Calculated properties

Within r²SCAN+U, MnPtHfO6 (space group P42nm) is found to have an effective mass of electrons in the (001) plane of 1.2 m_e and an electron effective mass along c of 2.1 m_e.
NaCm(SeO4)2 (space group P-1) was studied in DFT-r2SCAN, where its effective electron mass at 21° to the [110] direction equals 0.50 m_e, its electron effective mass in a direction tilted 7 degrees from the c axis equals 0.57 m_e and its effective electron mass at 15° to the [1−10] direction equals 0.60 m_e.